DFT results

[PBEsol+DMFT] NbMn4Cd in #216, same cell size and shape as NbMn4In: largest lasting moment of a d shell in the paramagnet = 3.084 μB, largest instantaneous moment of a d shell = 3.389 μB
[r2SCAN, against HSE06's band edges] Y6Ge2RuS14 in #143, H interstitial: defect's donor level, below the conduction-band bottom = 0.84 eV, defect's acceptor level, above the valence-band top = 1.35 eV, defect's deepest level, from the nearer band edge = 0.84 eV, formation energy of interstitial H⁺ at the valence-band top, from H2 gas = 0.34 eV
[DFT (r2SCAN)] Ta2TiSi3C6 in P3m1: lattice constant a = 3.209 Å, lattice constant c = 16.23 Å, density = 6.494 g/cm³, mean distance to the nearest neighbour = 1.956 Å, shortest distance from Ti to its first shell of neighbours = 1.987 Å, longest distance from Ti to its first shell of neighbours = 2.122 Å
[DFT (r2SCAN)] FePdCu in #12 (remark: metallic, and in good metals electrons carry most of the heat): bulk over shear modulus = 2.95, longitudinal sound speed = 5.09 km/s, transverse sound speed = 2.46 km/s, mean sound speed = 2.77 km/s, Debye temperature = 351 K, minimum lattice thermal conductivity = 1.0 W/(m K)